DFT results

| crystal | space group | case | functional | remark | result | experiment |
|---|---|---|---|---|---|---|
| Mo3Si on Si(110), with segregated Pt | - | - | r2SCAN with HSE06 band edges | this method failed its lab check | n-type barrier height 0.52 eV; p-type barrier height 0.60 eV | - |
| BaSrNb4O12 | P2/m | -1.2% biaxial strain in the (100) plane | LAK | - | calculated minimum direct energy gap 3.767 eV | unstrained Ba0.5Sr0.5Nb2O6 (alloy, P4bm): smallest direct gap 4.4 eV (photoelectrolysis quantum efficiency) |
| K4Os2O9 | #5 | - | r2SCAN | - | energy above the convex hull 6 meV atom⁻¹; E_coh 4.54 eV atom⁻¹; ρ 4.44 g/cm³; E_form (SOC) -1.530 eV atom⁻¹ | - |
| Mg2Zn2S3Se | Amm2 | - | PBEsol | - | ρ 3.398 g/cm³; ⟨d_NN⟩ 2.379 angstrom; a-axis length 3.943 angstrom; lattice parameter b 7.846 angstrom; c-axis lattice parameter 11.20 angstrom; mean Zn–neighbor distance (4 nearest neighbors) 2.370 angstrom | - |
| OsOF5 | #62 | - | r2SCAN+rVV10 | - | ΔH_f -1.78 eV atom⁻¹ | - |
| CrSi2-type TaGe2 | - | - | r2SCAN | - | Re ε_r at 633 nm wavelength 23; imaginary part of the dielectric constant at a wavelength of 633 nm 28 | - |
| Mg3CrN3 | #194 | - | r2SCAN | - | nearest-neighbour bond length d(Cr–N) 1.77 angstrom; nearest-neighbour bond length d(Mg–N) 2.11 angstrom | - |
| CuRhNi2Al2 | #38 | - | HISS | - | calculated band gap 0.00 eV | - |